DFT results

formula & space group & theory & result \\
\hline
Zn6ZrSc2 & P6/mmm & r2SCAN meta-GGA & width of hyperbolic range 0.00 eV; mean interband ε2 from 800 to 2500 nm 28 \\
C10H12AgN5O3 & C2/c & r²SCAN+rVV10 & energy above hull 309 meV/atom; cohesive energy 4.67 eV/atom; density 1.94 g/cm³ \\